{"compound": "BaTaS3", "space_group": "P63/mmc", "method": "r²SCAN", "pressure coefficient of the highest-frequency mode [cm-1/GPa]": 5.5, "mode Grüneisen parameter of the highest-frequency phonon": 0.73, "lowest Grüneisen parameter among modes from 50 cm-1 upward": 0.4, "bulk modulus (K) [GPa]": 53}
{"compound": "BiSbTe3", "space_group": "P21/m", "method": "r2SCAN+rVV10", "pressure coefficient of the highest-frequency mode [cm-1/GPa]": 4.2, "mode Grüneisen parameter of the highest-frequency phonon": 0.70, "lowest Grüneisen parameter among modes from 50 cm-1 upward": 0.1, "bulk modulus (K) [GPa]": 26}
{"compound": "RhZnZr₄", "space_group": "P4/mmm, No. 123", "method": "r²SCAN", "pressure coefficient of the highest-frequency mode [cm-1/GPa]": 2.2, "mode Grüneisen parameter of the highest-frequency phonon": 1.18, "lowest Grüneisen parameter among modes from 50 cm-1 upward": 1.18, "bulk modulus (K) [GPa]": 120}
{"compound": "AsCdGeP", "space_group": "I2₁2₁2₁, No. 24", "method": "r²SCAN", "pressure coefficient of the highest-frequency mode [cm-1/GPa]": 8.4, "mode Grüneisen parameter of the highest-frequency phonon": 1.59, "lowest Grüneisen parameter among modes from 50 cm-1 upward": -1.7, "bulk modulus (K) [GPa]": 67}
{"compound": "AuLa₄LiO₈", "space_group": "Cmmm, No. 65", "method": "r²SCAN", "pressure coefficient of the highest-frequency mode [cm-1/GPa]": 3.9, "mode Grüneisen parameter of the highest-frequency phonon": 0.78, "lowest Grüneisen parameter among modes from 50 cm-1 upward": -0.17, "bulk modulus (K) [GPa]": 123}
{"compound": "CdTe", "space_group": "P6422", "method": "r2SCAN+rVV10", "pressure coefficient of the highest-frequency mode [cm-1/GPa]": 6.9, "mode Grüneisen parameter of the highest-frequency phonon": 2.00, "lowest Grüneisen parameter among modes from 50 cm-1 upward": 1.4, "bulk modulus (K) [GPa]": 48, "experimental value": "CdTe (4-coordinated): bulk modulus = 42 GPa"}
{"compound": "2H-germanium", "method": "r²SCAN", "pressure coefficient of the highest-frequency mode [cm-1/GPa]": 4.3, "mode Grüneisen parameter of the highest-frequency phonon": 1.03, "lowest Grüneisen parameter among modes from 50 cm-1 upward": -1.2, "bulk modulus (K) [GPa]": 71, "experimental value": "Ge (phase not stated): bulk modulus = 76.2 GPa (single crystal, 173 K, from single-crystal stiffnesses)"}
{"compound": "Al₂CoY", "space_group": "Cmcm, No. 63", "method": "r²SCAN", "pressure coefficient of the highest-frequency mode [cm-1/GPa]": 3.7, "mode Grüneisen parameter of the highest-frequency phonon": 0.97, "lowest Grüneisen parameter among modes from 50 cm-1 upward": 0.45, "bulk modulus (K) [GPa]": 93}
{"compound": "Co₄Ni", "space_group": "I4/m, No. 87", "method": "r²SCAN", "pressure coefficient of the highest-frequency mode [cm-1/GPa]": 2.8, "mode Grüneisen parameter of the highest-frequency phonon": 2.27, "lowest Grüneisen parameter among modes from 50 cm-1 upward": 1.32, "bulk modulus (K) [GPa]": 213}
{"compound": "As2Se3", "space_group": "R-3m", "method": "r2SCAN+rVV10", "pressure coefficient of the highest-frequency mode [cm-1/GPa]": 2.4, "mode Grüneisen parameter of the highest-frequency phonon": 0.32, "lowest Grüneisen parameter among modes from 50 cm-1 upward": 0.11, "bulk modulus (K) [GPa]": 34, "experimental value": "As2Se3 (amorphous): bulk modulus = 14 GPa"}
{"compound": "monoclinic Gd₂MoO₆", "method": "r²SCAN", "pressure coefficient of the highest-frequency mode [cm-1/GPa]": 2.0, "mode Grüneisen parameter of the highest-frequency phonon": 0.27, "lowest Grüneisen parameter among modes from 50 cm-1 upward": -1.1, "bulk modulus (K) [GPa]": 117}